DFT results

Formula	Space group	Case	Theory	Remark	Result
B2Na3O6Pr	P21/c	-	DFT-r2SCAN	-	me* 0.56 m₀
C2H9N4O4P	Cc	-	r2SCAN+rVV10	-	hole mass along the b-axis 4.3 m₀; hole mass along the a-axis 10 m₀
CuAlSeS	Cc	-	DFT-r2SCAN	-	ρ_calc 4.20 g/cm3; E_coh 4.10 eV/atom
SmNiO3	Pnma	-	r2SCAN+U	-	average volume of samarium atoms by Bader partitioning 14.3 Å³; average volume of nickel atoms by Bader partitioning 7.3 Å³; average volume of oxygen atoms by Bader partitioning 11.1 Å³
Ca2Pd3Y	Cmmm	-	DFT-r2SCAN	-	C11 105 GPa; C12 51.1 GPa; C13 44.0 GPa; C22 101 GPa; C23 43.8 GPa; C33 106 GPa
Co2GeSi	P21	-	PBEsol+DMFT at 600 K with a fixed double counting	-	proportion of states on the magnetic ions at the poorer edge of the DMFT band gap, defined as 0 if the gap is absent or set by a broad band 0.00 %
BiCl8Mn2Rb	P-1	-	r2SCAN+U+rVV10	-	E_above_hull 81 meV atom⁻¹; ρ_calc 3.37 g/cm3; SOC-corrected formation energy -1.484 eV/atom
Pb5O4(SO4)	P21/c	interstitial Pb	DFT-HSE06	-	(2+/0) level relative to the valence band maximum 2.49 eV; (2+/0) level's depth below the conduction band minimum 0.95 eV
AuCu4Sn3	Pmm2	-	DFT-PBEsol	-	D(E) averaged from about 0.4 eV below to about 0.4 eV above EF 0.404 states/eV per atom
beta-zirconium nitride bromide	-	Se on the Br site	r2SCAN+rVV10 with HSE06 band edges	further charges may be stable	no. of unpaired e⁻ (charge 0) 1; no. of unpaired e⁻ (charge -1) 0.00
Li5O5Ta	C2/m	-	DFT-r2SCAN	-	slope of Eg versus pressure 10.5 meV/GPa; computed volume deformation potential of the band gap aV -1.12 eV; computed hydrostatic deformation potential of the lowest direct gap (dE/d ln V) 0.65 eV; hydrostatic bulk modulus 107 GPa
LiInSe2	Pna21	-	r2SCAN+rVV10	-	electron effective mass along c 0.24 m₀; electron effective mass me* along the b direction 0.26 m₀; effective electron mass in the a direction 0.31 m₀
ordered Hf0.5Zr0.5O2	Pc	Al on the Zr site adjacent to Ta on the Hf site, ordered arrangement of the alloy atoms	PBE0	-	pairing energy (Al_{Zr}^0 + Ta_{Hf}^+ → (Al_{Zr}–Ta_{Hf})^+, energy released on pairing) 0.21 eV; pairing energy (Al_{Zr}^- + Ta_{Hf}^+ → (Al_{Zr}–Ta_{Hf})^0, energy released on pairing) 0.34 eV; pairing energy (Al_{Zr}^- + Ta_{Hf}^0 → (Al_{Zr}–Ta_{Hf})^-, energy released on pairing) 0.07 eV; pairing energy (Al_{Zr}^- + Ta_{Hf}^- → (Al_{Zr}–Ta_{Hf})^2-, energy released on pairing) -0.02 eV
Ca3GaNa3Sb4	P63mc	Sb-121 Mossbauer data	r2SCAN+rVV10	-	site-averaged isomer shift δIS (rel. to InSb) 1.16 mm/s
AlGaSe4Sr	P4/nbm	-	r2SCAN+rVV10	-	E_f -1.34 eV/atom
thallium tellurite	P21/c	Pb on the Tl site, site multiplicity 4, Wyckoff letter e, coordinates 0.0 0.23 0.39	r2SCAN+rVV10 with HSE06 band edges	-	(+/−) level relative to the valence band maximum 2.67 eV; (+/−) level's depth below the conduction band minimum 0.43 eV